Task: estimate the DFT-r2SCAN result for NiSiTe (Pca21) (remark: metallic, and in good metals electrons carry most of the heat).
Answer: Pugh's ratio B/G 1.62, longitudinal sound velocity 5.34 km/s, speed of sound (transverse waves) 3.11 km/s, Debye-averaged speed of sound 3.45 km/s, θ_D 394 K and κ_ph,min 0.95 W m⁻¹ K⁻¹

Q: What does DFT-r2SCAN give for Ba3Zn2In4 (C2/m) (remark: metallic, and in good metals electrons carry most of the heat)?
A: The Pugh's ratio B/G is 1.40, the longitudinal sound velocity is 3.28 km/s, the speed of sound (transverse waves) is 1.98 km/s, the Debye-averaged speed of sound is 2.19 km/s, the θ_D is 207 K and the κ_ph,min is 0.41 W m⁻¹ K⁻¹.

Q: What does r²SCAN+rVV10 give for C16H12Cd3N2O16 (P-1)?
A: The Pugh's ratio B/G is 2.15, the longitudinal sound velocity is 4.36 km/s, the speed of sound (transverse waves) is 2.34 km/s, the Debye-averaged speed of sound is 2.61 km/s, the θ_D is 360 K and the κ_ph,min is 1.1 W m⁻¹ K⁻¹.

Task: estimate the DFT-r2SCAN result for SrLaNi2P2 (P-3m1) (remark: metallic, and in good metals electrons carry most of the heat).
Answer: Pugh's ratio B/G 1.97, longitudinal sound velocity 5.30 km/s, speed of sound (transverse waves) 2.91 km/s, Debye-averaged speed of sound 3.25 km/s, θ_D 359 K and κ_ph,min 0.85 W m⁻¹ K⁻¹

Task: estimate the DFT-r2SCAN result for Ca8P2N3 (C2/m).
Answer: Pugh's ratio B/G 2.05, longitudinal sound velocity 6.03 km/s, speed of sound (transverse waves) 3.28 km/s, Debye-averaged speed of sound 3.66 km/s, θ_D 381 K and κ_ph,min 0.86 W m⁻¹ K⁻¹

Q: What does r²SCAN+rVV10 give for Rb4Ag3Cl10 (I4/mmm) (remark: metallic, and in good metals electrons carry most of the heat)?
A: The Pugh's ratio B/G is 2.84, the longitudinal sound velocity is 3.65 km/s, the speed of sound (transverse waves) is 1.79 km/s, the Debye-averaged speed of sound is 2.01 km/s, the θ_D is 199 K and the κ_ph,min is 0.45 W m⁻¹ K⁻¹.

Task: estimate the r²SCAN+U result for quadruple perovskite PrCu3Mn4O12 (Im-3) (remark: metallic, and in good metals electrons carry most of the heat).
Answer: Pugh's ratio B/G 1.99, longitudinal sound velocity 7.51 km/s, speed of sound (transverse waves) 4.12 km/s, Debye-averaged speed of sound 4.59 km/s, θ_D 640 K and κ_ph,min 1.9 W m⁻¹ K⁻¹

Q: What does DFT-r2SCAN give for RbCu2VS4 (Ama2)?
A: The Pugh's ratio B/G is 1.98, the longitudinal sound velocity is 3.46 km/s, the speed of sound (transverse waves) is 1.90 km/s, the Debye-averaged speed of sound is 2.12 km/s, the θ_D is 222 K and the κ_ph,min is 0.50 W m⁻¹ K⁻¹.

Task: estimate the DFT-r2SCAN result for Sr2CuRh3O8 (Cm).
Answer: Pugh's ratio B/G 4.12, longitudinal sound velocity 4.88 km/s, speed of sound (transverse waves) 2.09 km/s, Debye-averaged speed of sound 2.36 km/s, θ_D 294 K and κ_ph,min 0.88 W m⁻¹ K⁻¹

Q: What does r²SCAN+U give for Ba3CaMo2O9 (C2)?
A: The Pugh's ratio B/G is 1.64, the longitudinal sound velocity is 5.96 km/s, the speed of sound (transverse waves) is 3.46 km/s, the Debye-averaged speed of sound is 3.84 km/s, the θ_D is 468 K and the κ_ph,min is 1.2 W m⁻¹ K⁻¹.

Task: estimate the DFT-r2SCAN result for SrHfTeO6 (P-31c).
Answer: Pugh's ratio B/G 2.10, longitudinal sound velocity 5.10 km/s, speed of sound (transverse waves) 2.75 km/s, Debye-averaged speed of sound 3.07 km/s, θ_D 373 K and κ_ph,min 0.98 W m⁻¹ K⁻¹

Q: What does DFT-r2SCAN give for Fe2Al (I4/mmm) (remark: metallic, and in good metals electrons carry most of the heat)?
A: The Pugh's ratio B/G is 2.08, the longitudinal sound velocity is 6.29 km/s, the speed of sound (transverse waves) is 3.40 km/s, the Debye-averaged speed of sound is 3.80 km/s, the θ_D is 488 K and the κ_ph,min is 1.4 W m⁻¹ K⁻¹.

Q: What does DFT-r2SCAN give for LuFe4Ge2 (Pnnm) (remark: metallic, and in good metals electrons carry most of the heat)?
A: The Pugh's ratio B/G is 1.92, the longitudinal sound velocity is 4.92 km/s, the speed of sound (transverse waves) is 2.73 km/s, the Debye-averaged speed of sound is 3.04 km/s, the θ_D is 370 K and the κ_ph,min is 0.96 W m⁻¹ K⁻¹.

Q: What does r²SCAN+rVV10 give for GaAl2SnSe6 (C2/c)?
A: The Pugh's ratio B/G is 1.69, the longitudinal sound velocity is 2.77 km/s, the speed of sound (transverse waves) is 1.59 km/s, the Debye-averaged speed of sound is 1.77 km/s, the θ_D is 175 K and the κ_ph,min is 0.37 W m⁻¹ K⁻¹.

Task: estimate the DFT-r2SCAN result for La2Zn7Ga (P-4m2) (remark: metallic, and in good metals electrons carry most of the heat).
Answer: Pugh's ratio B/G 2.04, longitudinal sound velocity 4.29 km/s, speed of sound (transverse waves) 2.34 km/s, Debye-averaged speed of sound 2.60 km/s, θ_D 289 K and κ_ph,min 0.69 W m⁻¹ K⁻¹

Task: estimate the DFT-r2SCAN result for Ta2Ru5Si (Pbam) (remark: metallic, and in good metals electrons carry most of the heat).
Answer: Pugh's ratio B/G 2.17, longitudinal sound velocity 5.98 km/s, speed of sound (transverse waves) 3.19 km/s, Debye-averaged speed of sound 3.57 km/s, θ_D 438 K and κ_ph,min 1.2 W m⁻¹ K⁻¹

Task: estimate the DFT-r2SCAN result for WNiIr (Imm2) (remark: metallic, and in good metals electrons carry most of the heat).
Answer: Pugh's ratio B/G 2.34, longitudinal sound velocity 5.32 km/s, speed of sound (transverse waves) 2.78 km/s, Debye-averaged speed of sound 3.10 km/s, θ_D 388 K and κ_ph,min 1.1 W m⁻¹ K⁻¹

Task: estimate the DFT-r2SCAN result for Ca2FeN2 (C2/m).
Answer: Pugh's ratio B/G 1.77, longitudinal sound velocity 6.34 km/s, speed of sound (transverse waves) 3.60 km/s, Debye-averaged speed of sound 4.00 km/s, θ_D 477 K and κ_ph,min 1.2 W m⁻¹ K⁻¹

Q: What does r²SCAN+rVV10 give for C4H7KO6 (Cc)?
A: The Pugh's ratio B/G is 2.43, the longitudinal sound velocity is 4.98 km/s, the speed of sound (transverse waves) is 2.57 km/s, the Debye-averaged speed of sound is 2.88 km/s, the θ_D is 403 K and the κ_ph,min is 1.2 W m⁻¹ K⁻¹.

Task: estimate the r²SCAN+rVV10 result for Ba6Sb3O2 (I4/mmm) (remark: metallic, and in good metals electrons carry most of the heat).
Answer: Pugh's ratio B/G 2.38, longitudinal sound velocity 3.31 km/s, speed of sound (transverse waves) 1.72 km/s, Debye-averaged speed of sound 1.92 km/s, θ_D 174 K and κ_ph,min 0.35 W m⁻¹ K⁻¹

Task: estimate the DFT-r2SCAN result for TaPd2Pt8 (C2/m) (remark: metallic, and in good metals electrons carry most of the heat).
Answer: Pugh's ratio B/G 3.10, longitudinal sound velocity 4.31 km/s, speed of sound (transverse waves) 2.05 km/s, Debye-averaged speed of sound 2.31 km/s, θ_D 276 K and κ_ph,min 0.76 W m⁻¹ K⁻¹

Q: What does DFT-r2SCAN give for Ca3Au2Sb (P-3m1) (remark: metallic, and in good metals electrons carry most of the heat)?
A: The Pugh's ratio B/G is 2.10, the longitudinal sound velocity is 3.28 km/s, the speed of sound (transverse waves) is 1.77 km/s, the Debye-averaged speed of sound is 1.97 km/s, the θ_D is 199 K and the κ_ph,min is 0.44 W m⁻¹ K⁻¹.

Q: What does DFT-r2SCAN give for PtRuO4 (P2_1/c)?
A: The Pugh's ratio B/G is 2.62, the longitudinal sound velocity is 6.52 km/s, the speed of sound (transverse waves) is 3.28 km/s, the Debye-averaged speed of sound is 3.68 km/s, the θ_D is 497 K and the κ_ph,min is 1.5 W m⁻¹ K⁻¹.

Q: What does r²SCAN+rVV10 give for C7H6N2O8 (C2)?
A: The Pugh's ratio B/G is 2.52, the longitudinal sound velocity is 3.95 km/s, the speed of sound (transverse waves) is 2.01 km/s, the Debye-averaged speed of sound is 2.25 km/s, the θ_D is 318 K and the κ_ph,min is 0.99 W m⁻¹ K⁻¹.